Calculated properties

Within PBEsol, CsRbInBiI6 (#146) is found to have a formation energy per atom of -1.1 eV/atom.
BaPb2Cl6 (#162) was studied in r²SCAN+rVV10, where its formation energy per atom equals -1.9 eV/atom.
Within rSCAN, Cd2InVAs4 (#82) (remark: doubtful: it includes the strain energy of another functional's geometry) is found to have a formation energy per atom of -0.1 eV/atom.
Within r2SCAN, Y2Co3Ni (#166) is found to have a formation energy per atom of -0.2 eV/atom.
Within r2SCAN, SrAg7Zn5 (#44) is found to have a formation energy per atom of -0.1 eV/atom.
LaMg4Pd (Pmma) was studied in r2SCAN, where its formation energy per atom equals -0.4 eV/atom.
NaCaSb (#129) was studied in r2SCAN, where its formation energy per atom equals -0.9 eV/atom.
Ru2Ir3Co (Amm2) was studied in rSCAN (remark: doubtful: it includes the strain energy of another functional's geometry), where its formation energy per atom equals 0.0 eV/atom.
Within r²SCAN+rVV10, SiGeSb2Se6 (#148) (R-3 order with 0% unlike pairs) (remark: doubtful: it includes the strain energy of another functional's geometry) is found to have a formation energy per atom of -0.3 eV/atom.
Within r2SCAN, EuRhIr (#74) is found to have a formation energy per atom of -0.6 eV/atom.
Within r²SCAN+rVV10, Tl2BeCl4 (P21/m) is found to have a formation energy per atom of -1.5 eV/atom.
ZrPd7Al2 (I4/mmm) was studied in r2SCAN, where its formation energy per atom equals -0.7 eV/atom.
Within r2SCAN, BaZrGe3O9 (#188) is found to have a formation energy per atom of -2.5 eV/atom.
LaLi3Al2 (#191) was studied in HSE06, where its formation energy per atom equals -0.1 eV/atom.
CaSmAlO4 (#107) was studied in r²SCAN+rVV10, where its formation energy per atom equals -3.6 eV/atom.
Within r2SCAN, Sc7B10S2 (#162) is found to have a formation energy per atom of -1.0 eV/atom.
Within r2SCAN, CaZnAlGe2 (P3m1) is found to have a formation energy per atom of -0.4 eV/atom.
Within BEEF-vdW, La2PtSn2 (#12) (remark: doubtful: it includes the strain energy of another functional's geometry) is found to have a formation energy per atom of -0.9 eV/atom.
Within LDA, TiWAs (#189) (remark: doubtful: it includes the strain energy of another functional's geometry) is found to have a formation energy per atom of -0.5 eV/atom.
Within r²SCAN+rVV10, C10H8N2S2 (#20) is found to have a formation energy per atom of 0.1 eV/atom.
CsSmCdSe3 (#63) was studied in r²SCAN+rVV10, where its formation energy per atom equals -1.6 eV/atom.
Within r2SCAN, Na3U2TiS6 (#12) is found to have a formation energy per atom of -1.7 eV/atom.
NdCrOTe (#129) was studied in r2SCAN, where its formation energy per atom equals -2.0 eV/atom.
LuInOSe2 (#129) was studied in PBEsol, where its formation energy per atom equals -1.7 eV/atom.